Compound; Space group; Case; Method; Remark; Result; experimental value
NpSn3; P4/mmm; -; MGGAC; -; "density of states within about 0.4 eV of the Fermi level 0.487 states/eV per atom; largest spin moment on one atom 3.800 μB"; NpSn3 (AuCu3 type, Pm-3m): ordered moment 0.29 μB (for Np, from Mössbauer effect, not neutrons)
ZnF2(100)/InI(001) stack, coincidence cell 3; -; -; r2SCAN+rVV10; -; "work of separation 0.457 J/m²; shortest distance across 2.36 Å; interface dipole 1.11 eV"; -
InBiTe2; R3m, #160; hydrogen interstitial defect; hybrid DFT (HSE06); The perfect crystal gains by a distortion that a defect or a carrier set off in another calculation, so it is probably unstable at 0 K, and these numbers are for the undistorted form; "transition level above valence band (0/-1) 0.00 eV; transition level below conduction band (0/-1) 0.15 eV"; -
Ca2PbAlF9; P-1; -; r2SCAN+rVV10; -; "mean on site force constant (Ca) 156 N/m; mean on site force constant (Pb) 98 N/m; mean on site force constant (Al) 397 N/m; mean on site force constant (F) 119 N/m"; -
Mo2Sn2SSe7; P3m1, #156; -; DFT (PBEsol); -; density of states within about 0.4 eV of the Fermi level 0.287 states/eV per atom; -
C14H10N2O2; P-1, #2; -; r2SCAN+rVV10; -; theoretical band gap 1.9 eV; -
AlRuCl6; R-3m, #166; +2% uniaxial strain along [0001], other dimensions held; DFT (r2SCAN); not the ground state; largest spin moment on one atom 0.765 μB; -
wurtzite MgSe; P63mc, #186; +1.5% uniaxial strain along [1-100]; PET-OMat-S+D3(BJ) (machine-learned potential); -; lowest optical phonon at the zone centre (negative if imaginary) 52.69 cm⁻¹; -
CrPbF6; R-3, #148; -; DFT (r2SCAN); -; bulk modulus 17 GPa; -
ordered CdSe0.5Te0.5; R3m, #160; -; DFT (PBEsol); doubtful: the gap is so narrow that the bands may be crossed or inverted; theoretical band gap 0.1 eV; -
V3WC2N2; P-6m2, #187; -; DFT (r2SCAN); -; "density of states within about 0.2 eV of the Fermi level 0.466 states/eV per atom; spin polarisation near the Fermi level -14.09 %; largest spin moment on one atom 0.838 μB"; -
V4C3O; Cmmm, #65; -; GFN1-xTB (tight binding); -; lowest optical phonon at the zone centre (negative if imaginary) 153.3 cm⁻¹; -
H-type La2Si2O7; P-1; -; DFT (r2SCAN); -; "electron mass (at 10° from b) 6.0 m_e; electron mass (at 26° from a) 24 m_e; electron mass (at 26° from the normal to the ab plane) 32 m_e"; -
Y5BS4; I4/m, #87; -; DFT (r2SCAN); -; "density 4.62 g/cm³; energy above competing phases 5 meV/atom; cohesive energy 5.84 eV/atom; states at Fermi level 0.27 per eV per atom"; -
Ca2Al3Si4; Cmc21; -; DFT (r2SCAN); -; "plasma frequency 3.77 eV; rms Fermi velocity 5.81 ×10⁵ m/s; resistivity times mean free path 22.3 ×10⁻¹⁶ Ω m²; lowest plasma frequency 2.50 eV; highest plasma frequency 4.59 eV; resistivity times mean free path along best axis 16.1 ×10⁻¹⁶ Ω m²"; -
Ti5Pt3; P-4m2; -; DFT (r2SCAN); -; bulk modulus 189 GPa; -
Ni9InGe2; P4/mmm; -; DFT (r2SCAN); -; "log moment slope with log volume 1.64; hydrostatic bulk modulus 198 GPa"; -
Cu2CdSiTe2Se2; Fmm2; Cu vacancy, in the growth that favours it most; r2SCAN+rVV10 with HSE06 band edges; -; formation energy with Fermi level in mid gap -0.04 eV; -
LiAgCl2; I-42d; -; r2SCAN+D3(BJ); -; mean electron mass 0.45 electron masses; -
CuAs2O6; C2/c, #15; -; hybrid DFT (HSE06); -; sizes of the largest moments within atomic spheres (Cu) 0.80 μB; -
PdCa2O4; Pbam, #55; lanthanum at the calcium position; r2SCAN with HSE06 band edges; further charges may be stable; emission width at 300 K (hole capture at charge 0) 0.49 eV; -
Ir5Si3; P4/nmm, #129; -; DFT (r2SCAN); -; theoretical band gap 0.0 eV; -
spinel MgSc2Se4; Fd-3m; -; r2SCAN+rVV10; -; energy of formation -1.8 eV per atom; -
BeNa2O2; Ibam, #72; -; hybrid DFT (HSE06); -; theoretical least direct gap 5.71 eV; -